r2SCAN+U run on FeTa₃(PO₄)₆ (R3, no. 146) (remark: without LO-TO splitting) finished: highest optical phonon frequency at Γ = 1299 cm^-1
sX-LDA run on body-centered cubic silver finished: DOS near E_F (about ±0.4 eV) = 0.234 states/eV per atom
r2SCAN+rVV10 run on Pd₂SnTe₃ (P3̄m1, no. 164) finished: average volume of palladium atoms by Bader partitioning = 19.1 Å^3, average volume of tin atoms by Bader partitioning = 23.3 Å^3, average volume of tellurium atoms by Bader partitioning = 28.0 Å^3
r²SCAN run on CaIn₂Ga (P4/mmm, no. 123) finished: N_3d(E_F) of Ca in states/(eV·Ca atom) = 0.37, N_5s(E_F) of In in states/(eV·In atom) = 0.071, N_5p(E_F) of In in states/(eV·In atom) = 0.29, N_4s(E_F) of Ga in states/(eV·Ga atom) = 0.097, N_4p(E_F) of Ga in states/(eV·Ga atom) = 0.33